First-principles data

AlB2-type HfB2 (space group P6/mmm)
functional: r2SCAN+SOC
volume of the conventional unit cell (Z = 1): 29.59 Å³

SbOF (space group R-3m)
functional: PET-OMat-S (machine-learned potential)
unit cell volume (hexagonal axes): 290.2 Å³
number of formula units Z: 6

SrPbTi2O6 (space group Amm2)
functional: PBEsol
unit-cell volume: 242.9 Å³
number of formula units Z: 2

Bi$_{2}$Sb$_{2}$Se$_{3}$ (space group R-3m)
functional: r2SCAN
conventional cell volume (hexagonal axes, Z = 3): 654.8 Å³